Calculations on holes in CdC₂O₂N₂H₆I₂ (space group P1̄) with HSE06+SOC yield a thermoelectric power (TEP) at room temperature with doping of 1e+18 per cubic centimetre of 643 μV K⁻¹, a thermoelectric power (TEP) at room temperature with doping of 1e+19 per cubic centimetre of 445 μV K⁻¹, a thermoelectric power (TEP) at room temperature with doping of 1e+20 per cubic centimetre of 246 μV K⁻¹ and a thermoelectric power (TEP) at room temperature with doping of 1e+21 per cubic centimetre of 40 μV K⁻¹.
With r2SCAN, we obtain for CdRhF₆ (space group R3̄) an average QTAIM charge of Cd of 1.57 e, an average QTAIM charge of Rh of 2.05 e and an average QTAIM charge of F of -0.60 e.
Calculations on SbBr₃ (space group R3̄) with HSE06 yield a calculated band gap Eg of 3.36 eV.
With r2SCAN+rVV10, we obtain for the In₆WO₁₂ (123̄1̄)/AgScO₂ (011̄2) interface a work of separation of 1.58 J/m^2, a smallest cross-interface atomic separation of 2.07 Å and an interface dipole barrier of 0.65 eV.
Calculations on Mg_Pt (q = 0) (next to 4 Mg and 5 Sc) in MgSc₃Pt₂ (space group Pmc2₁) (24-atom supercell, elemental reference states) with PBEsol yield a formation energy E_f of 3.19 eV.
With r2SCAN+U, we obtain for In2AlMoO6 (space group R3) a mean atoms-in-molecules (AIM) basin volume for In of 11.9 Å³, a mean atoms-in-molecules (AIM) basin volume for Al of 3.3 Å³, a mean atoms-in-molecules (AIM) basin volume for Mo of 12.3 Å³ and a mean atoms-in-molecules (AIM) basin volume for O of 12.3 Å³.
Calculations on Ca₂ZrIr₃ (space group P6₃/mmc) with PBEsol+SOC yield a superconducting energy gap of 1.8 meV, a relative spread of the superconducting gap of 76 %, a λL of 120 nm, a coherence length of 12 nm, a phonon-enhanced Sommerfeld coefficient of 29 mJ/(K² mol of formula units) and a density of states at the Fermi level for both spins of 0.89 per eV per atom.
Calculations on Y₃Mg₃Pt₂Cu (space group P6̄2m) with r2SCAN yield a density of states at the Fermi level with spin-orbit coupling of 0.73 per eV per atom and a cohesive energy Ec including the spin-orbit interaction of 4.25 eV/atom.
With r2SCAN+rVV10, we obtain for Sr2Pt3AuBi4 (space group P-4m2) a real permittivity ε′ at 633 nm of -3.8 and an imaginary dielectric function ε2(633 nm) of 17.
With r2SCAN, we obtain for FeNiRh₂Pt (space group P2₁/m) a density of states at the Fermi level with spin-orbit coupling of 0.73 per eV per atom and a cohesive energy Ec including the spin-orbit interaction of 5.08 eV/atom.
Calculations on YHf₂Ta₆N₁₀ (space group Pm) with the learned potential PET-MAD (at PBEsol's structures) yield a MLIP formation energy of -1.453 eV/atom, a MLIP energy relative to the mixture of competing phases of other compositions of 73 meV per atom and a residual pressure from a machine-learned potential at the DFT-optimized cell of 4.4 GPa.
With HSE06, we obtain for Sn₂SiGe₃ (space group P3m1) a density of electronic states g(E) within roughly 0.2 eV on either side of the Fermi level of 0.018 states/eV per atom, a VRH shear modulus G of 42.84 GPa, a Young's modulus (Voigt–Reuss–Hill average) of 104.6 GPa, an elastic stiffness constant C11 of 123.0 GPa, an elastic stiffness constant C12 of 33.69 GPa and an elastic stiffness constant C13 of 27.81 GPa.
Calculations on La₂MnFeO₆ (space group R3̄) with PBEsol yield a density of electronic states g(E) within roughly 0.2 eV on either side of the Fermi level of 0.302 states/eV per atom, a spin polarization near the Fermi level of -99.79 % and a largest local spin magnetic moment μ_spin of 3.417 Bohr magnetons.
With r2SCAN, we obtain for V₃Cr₄(112̄0) surface (space group R3m) (thickness t = 8.1 Å) a calculated band gap Eg of 0.00 eV.
With r2SCAN, we obtain for Sc₂TiRu₂ (space group Cmmm) a Ti NQCC (absolute value) of 6.27 MHz, a highest Ti NQR frequency of 1.34 MHz, a Vzz(Ru) of 3.76 ×10²¹ V/m², a quadrupole asymmetry parameter for ruthenium of 0.35, a Ru NQCC (absolute value) of 41.8 MHz and a highest Ru NQR frequency of 12.3 MHz.
With PBE0, we obtain for the Al_Si–Al_Si complex in ZrSiO₄ (space group I4₁/amd) (remark: Al_Si–Al_Si(+2) can rearrange into a lower defect; the host may rearrange around Al_Si–Al_Si(+2)) an association energy for Al_Si (q = +1) + Al_Si (q = +1) -> (Al_Si-Al_Si) (q = +2) (positive if bound) of 0.92 eV.